compound & symmetry & functional & ρ [g/cm³] & energy above the convex hull of competing phases [meV atom⁻¹] & cohesive energy of the solid [eV/atom] & electronic DOS g(E$_F$) [per eV per atom] \\
\hline
AlMgY & Imma, no. 74 & DFT (r2SCAN) & 3.42 & 45 & 3.46 & 0.63 \\